compound  space group  system  theory  remark  result
Ca3Pd  #62  -  r2SCAN  -  density of states at the Fermi level 0.59 per eV per atom
amorphous Si35B11C46N8 (mass density 2.866 g cm⁻³)  -  -  r2SCAN+rVV10  a learned potential made the glass  Cahill-Pohl lower limit to the thermal conductivity at room temperature 1.7 W/(m·K); high-T Cahill-Watson-Pohl minimum thermal conductivity 2.9 W/(m·K); longitudinal acoustic (LA) sound velocity vLA 11.0 km/s; shear sound velocity 6.63 km/s
Y2(CO3)3  #199  -  r2SCAN + spin-orbit coupling  -  valence-band spin-splitting energy 0.00 meV; conduction-electron spin splitting 7 meV
Y3TiBi5  #193  -  r2SCAN+rVV10  -  density of states at the Fermi level 0.35 per eV per atom
Cr2GaC  #194  T = 300 K  r2SCAN  -  median mean free path of heat-carrying phonons 23 nm; median heat-carrier speed 3.0 km/s; median lifetime of the phonons responsible for heat conduction 7.4 ps
TaFeOsGa  F-43m  -  r2SCAN  -  electron DOS effective mass 6.4 m₀; effective density of states in the conduction band at room temperature 4e+20 cm^-3; CB1–CB2 separation 0.00 eV; hole effective mass mh* 0.37 m₀; density of states effective mass of holes 0.74 m₀; 300 K effective density of valence-band states NV 1.6e+19 cm^-3
CaScCu2Pb2  #164  -  LDA  -  wavenumber of the lowest-lying optical phonon at the Brillouin zone centre (negative if imaginary) 57.44 1/cm
LaNiHg  #63  -  r2SCAN  -  average volume per atom 23 Å³ per atom
Sr3Ga2Al2  #12  -  r2SCAN  -  mean atoms-in-molecules (AIM) basin volume for Sr 22.6 Å^3; mean atoms-in-molecules (AIM) basin volume for Ga 41.6 Å^3; mean atoms-in-molecules (AIM) basin volume for Al 29.1 Å^3
single-layer PdS2 supported on NbS2  -  -  r2SCAN+rVV10  -  work of separation without relaxation 0.311 J/m^2; monolayer–substrate separation 3.03 Å; WF of the contact 6.28 eV; E_vac(with sheet) − E_vac(without sheet) -0.673 eV
Ta3Mn4Al  #123  -  r2SCAN + spin-orbit coupling  -  MAE density -4.08 MJ/m³; E_MCA -1.5 meV per magnetic atom; spin magnetization 0.57 T
V2P5  #62  -  r2SCAN  -  density of states at the Fermi level 0.39 per eV per atom